Compound, Space group, Method, Plasma frequency [eV], r.m.s. Fermi speed [×10⁵ m/s], Figure of merit ρ0λ [×10⁻¹⁶ Ω m²], Lowest plasma frequency ωp [eV], Maximum plasma energy ħω_p [eV], ρ × λ (best axis) [×10⁻¹⁶ Ω m²]
AuZrMg, "P-62m, hexagonal", DFT (r2SCAN), 3.03, 2.79, 18.0, 2.06, 4.37, 10.3
IrPdSi2, Pmc21, DFT (r2SCAN), 3.81, 6.39, 23.3, 2.40, 5.11, 13.8
Mg2Pt2In, Immm, DFT (r2SCAN), 6.34, 10.1, 12.8, 4.79, 7.99, 8.21
Yb2Ni12As7, P-6, DFT (r2SCAN), 2.36, 1.89, 18.1, 1.75, 3.25, 10.3